Simulation summary

CdGdO7SbTi (Imma); r2SCAN; electrons per atom (filled shells, O 2p): 5.0; band centre from the valence band top (filled shells, O 2p): -2.10 eV
K2NpO6Rb3 (C2/m); r2SCAN; electrons per atom (filled shells, Np 5f): 3.5; band centre from the valence band top (filled shells, Np 5f): -1.57 eV; electrons per atom (filled shells, O 2p): 4.8; band centre from the valence band top (filled shells, O 2p): -1.38 eV
Sr2Sc2Bi2S (I4/mmm); r²SCAN+rVV10; electrons per atom (filled shells, S 3p): 4.8; band centre from the Fermi level (filled shells, S 3p): -5.77 eV
Ba3GaO (Pnma); r²SCAN+rVV10; electrons per atom (filled shells, O 2p): 5.3; band centre from the Fermi level (filled shells, O 2p): -3.49 eV
Y2Rh5InSi2 (P4/mbm); r2SCAN; electrons per atom (filled shells, In 5p): 2.2; band centre from the Fermi level (filled shells, In 5p): -3.12 eV; electrons per atom (filled shells, Si 3p): 2.7; band centre from the Fermi level (filled shells, Si 3p): -4.64 eV
Rh5SnZr2 (Pbam); r2SCAN; electrons per atom (filled shells, Zr 4d): 2.8; band centre from the Fermi level (filled shells, Zr 4d): -3.08 eV; electrons per atom (filled shells, Rh 4d): 8.4; band centre from the Fermi level (filled shells, Rh 4d): -2.61 eV; electrons per atom (filled shells, Sn 5s): 1.2; band centre from the Fermi level (filled shells, Sn 5s): -8.67 eV
MgPdPt4 (P2_1/m); r2SCAN; electrons per atom (filled shells, Pd 4d): 9.4; band centre from the Fermi level (filled shells, Pd 4d): -2.69 eV; electrons per atom (filled shells, Pt 5d): 9.0; band centre from the Fermi level (filled shells, Pt 5d): -3.26 eV
Al4PdPt3Y2 (P-4m2); r2SCAN; electrons per atom (filled shells, Y 4d): 1.9; band centre from the Fermi level (filled shells, Y 4d): -2.56 eV; electrons per atom (filled shells, Pd 4d): 9.3; band centre from the Fermi level (filled shells, Pd 4d): -3.78 eV; electrons per atom (filled shells, Pt 5d): 9.0; band centre from the Fermi level (filled shells, Pt 5d): -3.97 eV